Computed values

Within r2SCAN+rVV10, ordered In<sub>0.75</sub>Ga<sub>0.25</sub>Sb [P-43m, cubic] (remark: without LO-TO splitting) is found to have a highest optical phonon frequency at Γ of 198 1/cm. Al1 Ir1 Mg1 [P-62m, hexagonal] was studied in r²SCAN, where its bulk resistivity times mean free path along the axis where the product is largest equals 18.1 ×10⁻¹⁶ Ω m². Mg1 Mn1 Mo2 N4 [P2/c, monoclinic] was studied in r2SCAN shifted to the HSE06 gap, where its calculated onset energy in excess of the band gap E<sub>g</sub> equals 0.45 eV, its direct absorption onset at α = 10 μm⁻¹ equals 2.57 eV, its optical absorption coefficient for vertical transitions at a wavelength of 589 nm equals 1.8 per μm and its ideal solar cell efficiency η (thickness L = 0.5 μm, direct absorption) equals 17.0 %. Within r²SCAN, C2 Cu1 O6 Rb2 [C2/m, monoclinic] is found to have an electron DOS mass m<sub>de</sub> of 13 m_0, a conduction-band effective DOS at 300 K of 1.1e+21 per cm³, a gap to the next-higher conduction band in the same spin channel of 2.89 eV, a hole effective mass of 3.7 m_0, a hole density-of-states effective mass of 10 m_0 and a 300 K effective density of valence-band states N<sub>V</sub> of 8.1e+20 per cm³.